Simulation summary

r2SCAN predicts that RhTa₈ (No. 139) has a states at the Fermi level per eV per atom of its element (Ta 5d) of 0.71 and a states at the Fermi level per eV per atom of its element (Rh 4d) of 0.36. r2SCAN gives YMg5Pt2 (Immm) a states at the Fermi level per eV per atom of its element (Y 4d) of 0.88 and a states at the Fermi level per eV per atom of its element (Pt 5d) of 0.16. r2SCAN predicts that Yb₂Na₄GeP₄ (No. 9) has a states at the Fermi level per eV per atom of its element (Yb 5d) of 0.019, a states at the Fermi level per eV per atom of its element (Yb 4f) of 2.07, a states at the Fermi level per eV per atom of its element (Ge 4s) of 0.015, a states at the Fermi level per eV per atom of its element (Ge 4p) of 0.008 and a states at the Fermi level per eV per atom of its element (P 3p) of 0.024. r2SCAN predicts that GaPtTi₆ (No. 200) has a states at the Fermi level per eV per atom of its element (Ti 3d) of 1.23, a states at the Fermi level per eV per atom of its element (Pt 5d) of 0.19, a states at the Fermi level per eV per atom of its element (Ga 4s) of 0.027 and a states at the Fermi level per eV per atom of its element (Ga 4p) of 0.19. r2SCAN predicts that dicobalt boride (No. 62) has a states at the Fermi level per eV per atom of its element (Co 3d) of 1.08 and a states at the Fermi level per eV per atom of its element (B 2p) of 0.19. r2SCAN predicts that SnCo₂Sc₆ (No. 71) has a states at the Fermi level per eV per atom of its element (Sc 3d) of 0.56, a states at the Fermi level per eV per atom of its element (Co 3d) of 0.31, a states at the Fermi level per eV per atom of its element (Sn 5s) of 0.007 and a states at the Fermi level per eV per atom of its element (Sn 5p) of 0.058. r2SCAN gives PdNi₃TiZrHfAs₄ (No. 6) a states at the Fermi level per eV per atom of its element (As 4p) of 0.073. r2SCAN gives CuPt₃La₄ (No. 25) a states at the Fermi level per eV per atom of its element (La 5d) of 1.05, a states at the Fermi level per eV per atom of its element (La 4f) of 0.10, a states at the Fermi level per eV per atom of its element (Pt 5d) of 0.12 and a states at the Fermi level per eV per atom of its element (Cu 3d) of 0.074. r2SCAN gives Mg3AuZn8 (R3m) a states at the Fermi level per eV per atom of its element (Au 5d) of 0.067 and a states at the Fermi level per eV per atom of its element (Zn 3d) of 0.007. r2SCAN predicts that In₃La₂Si (No. 25) has a states at the Fermi level per eV per atom of its element (La 5d) of 0.75, a states at the Fermi level per eV per atom of its element (La 4f) of 0.079, a states at the Fermi level per eV per atom of its element (In 5s) of 0.027, a states at the Fermi level per eV per atom of its element (In 5p) of 0.18 and a states at the Fermi level per eV per atom of its element (Si 3p) of 0.12. r2SCAN+rVV10 gives Ba3Mg2P4 (C2/m) a states at the Fermi level per eV per atom of its element (Ba 5d) of 0.018 and a states at the Fermi level per eV per atom of its element (P 3p) of 0.021. r2SCAN gives Ir₁₂Rh₃Co (No. 123) a states at the Fermi level per eV per atom of its element (Co 3d) of 0.86, a states at the Fermi level per eV per atom of its element (Rh 4d) of 0.82 and a states at the Fermi level per eV per atom of its element (Ir 5d) of 0.85.